DFT results

## Sn4AlSb5 (space group R3m), 119Sn Mössbauer parameters
r2SCAN+rVV10 results
average Mössbauer isomer shift (IS) referenced to CaSnO3 or SnO2: 2.42 mm/s

## Sn3LuEu4S12 (space group Pmc2_1), 119Sn Mössbauer parameters
DFT (r2SCAN) results
average Mössbauer isomer shift (IS) referenced to CaSnO3 or SnO2: 1.23 mm/s

## Sn3CaI8 (space group R-3m), 119Sn Mössbauer parameters
r2SCAN+rVV10 results
average Mössbauer isomer shift (IS) referenced to CaSnO3 or SnO2: 4.06 mm/s

## Sn3CaS4 (space group Pm), 119Sn Mössbauer parameters
r2SCAN+rVV10 results
average Mössbauer isomer shift (IS) referenced to CaSnO3 or SnO2: 3.44 mm/s

## ordered RhSn0.75Ge0.25 (space group Pm), 119Sn Mössbauer parameters
DFT (r2SCAN) results
average Mössbauer isomer shift (IS) referenced to CaSnO3 or SnO2: 1.76 mm/s

## Sn6PbCe2La (space group Cmmm), 119Sn Mössbauer parameters
DFT (r2SCAN) results
average Mössbauer isomer shift (IS) referenced to CaSnO3 or SnO2: 2.31 mm/s

## Sn4PdRhCa2 (space group Amm2), 119Sn Mössbauer parameters
DFT (r2SCAN) results
average Mössbauer isomer shift (IS) referenced to CaSnO3 or SnO2: 1.97 mm/s